When monoclinic Zn2MnTa2O8 (space group C2/c) is calculated with r2SCAN, the volume of the unit cell is 596.4 Å³ and the number of atoms in the cell is 52.
We ran r2SCAN on Ti2Cu (space group I4/mcm) and found that its cell volume is 186.2 Å³ and its number of formula units Z is 4.
When tetragonal Cu5Ag4 (space group I4/mmm) is calculated with EAM (force field), the unit cell volume is 263.6 Å³ and the number of formula units Z is 2.
We ran PBEsol on tetragonal Sc2CrAu9 (space group P4/mmm) and found that its volume of the conventional unit cell is 207.9 Å³ and its number of formula units Z is 1.
We ran r2SCAN on Sr2PrSbO6 (space group P21/c) and found that its unit cell volume (Z = 2) is 299.2 Å³ and its volume per atom is 14.96 Å³.
When cubic Y2AlAg (space group Fm-3m) is calculated with WC, the unit cell volume is 373.2 Å³, the number of atoms in the cell is 16 and the volume per atom is 23.33 Å³.
We ran r2SCAN on face-centered cubic zinc and found that its unit cell volume is 57.20 Å³, its number of atoms in the cell is 4 and its volume per atom is 14.30 Å³.
When cubic NiCu2Pt (space group F-43m) is calculated with EAM (force field), the unit-cell volume is 189.4 Å³ and the number of formula units Z is 4.
When Fe2CoAlC (space group P4/mmm) is calculated with MACE-MPA-0 (machine-learned potential), the unit cell volume (5 atoms) is 52.35 Å³ and the volume per atom is 10.47 Å³.
When monoclinic KCuSc2Te4 (space group P2/m) is calculated with r2SCAN, the cell volume is 464.3 Å³, the number of formula units Z is 2 and the volume per atom is 29.02 Å³.
When tetragonal Cu3PS4 (copper thiophosphate) (space group I-42m) is calculated with r2SCAN, the conventional cell volume is 274.1 Å³, the number of formula units Z is 2 and the volume per atom is 17.13 Å³.
We ran HSE06 on rhombohedral SrGeF6 (strontium hexafluorogermanate) (space group R-3) and found that its cell volume V (hexagonal axes) is 434.0 Å³ and its number of atoms in the cell is 24.
We ran r2SCAN on monoclinic LiCaLuMg3N4 (space group Pc) and found that its cell volume (20 atoms) is 245.8 Å³ and its volume per atom is 12.29 Å³.
When tetragonal FeCoSn2 (space group P4/mmm) is calculated with PBEsol, the cell volume V is 59.59 Å³ and the number of formula units Z is 1.
When VB3 (space group C2/m) is calculated with PBEsol, the unit cell volume (16 atoms) is 121.7 Å³ and the volume per atom is 7.607 Å³.
We ran PBE0-1/3 on monoclinic LaYTa2O8 (space group C2) and found that its unit cell volume is 309.3 Å³ and its number of atoms in the cell is 24.
We ran r²SCAN+rVV10 on B1 tantalum carbide and found that its conventional cell volume (Z = 4) is 88.85 Å³ and its volume per atom is 11.11 Å³.
We ran SevenNet-0 (machine-learned potential) on monoclinic CdZnSi2O6 (space group C2/c) and found that its volume of the conventional unit cell is 473.2 Å³ and its number of formula units Z is 4.
When monoclinic RbCsZn2AsP (space group C2/m) is calculated with PBEsol, the unit cell volume (24 atoms) is 661.6 Å³.
When tetragonal BaCaZn (space group P4/mmm) is calculated with r²SCAN+SOC, the unit cell volume (6 atoms) is 220.0 Å³ and the volume per atom is 36.67 Å³.
We ran EAM (force field) on cubic CoAl3 (space group Pm-3m) and found that its unit cell volume is 57.50 Å³, its number of atoms in the cell is 4 and its volume per atom is 14.38 Å³.
When orthorhombic Cd2ZnSe2S (space group Cmc2_1) is calculated with HSE06+D3, the unit cell volume (Z = 4) is 589.9 Å³ and the volume per atom is 24.58 Å³.
We ran SOGGA on monoclinic Pb4SnSe3Te2 (space group Cm) and found that its cell volume V (Z = 2) is 588.6 Å³ and its volume per atom is 29.43 Å³.
When orthorhombic YScIn2N4 (space group Pmm2) is calculated with PBEsol, the unit cell volume (Z = 1) is 101.3 Å³ and the volume per atom is 12.67 Å³.
When monoclinic Ni10HgAu (space group C2/m) is calculated with SevenNet-0 (machine-learned potential), the conventional cell volume (24 atoms) is 291.6 Å³.
When B1 zirconium nitride is calculated with rev-vdW-DF2, the volume of the conventional unit cell (Z = 4) is 97.05 Å³.
We ran PET-MAD-S 1.6+D3(BJ) (machine-learned potential) on tetragonal Ca2SSe (space group P4/mmm) and found that its cell volume V is 96.91 Å³ and its number of formula units Z is 1.
We ran r2SCAN on tetragonal Cr8ZnAl3 (space group P4/mmm) and found that its cell volume (Z = 1) is 161.3 Å³.
When orthorhombic CaZr2Ir2 (space group Fmmm) is calculated with PBEsol, the conventional cell volume (20 atoms) is 438.4 Å³.
We ran r2SCAN on orthorhombic In3B2As5 (space group Imm2) and found that its unit-cell volume (20 atoms) is 433.5 Å³.
When orthorhombic Ti3Pb (space group Cmcm) is calculated with PET-MAD-S 1.6 (machine-learned potential), the volume of the conventional unit cell (16 atoms) is 299.1 Å³ and the volume per atom is 18.69 Å³.
We ran PBEsol on triclinic Sr2Pt2InSn3 (space group P1) and found that its volume of the conventional unit cell (Z = 1) is 193.5 Å³.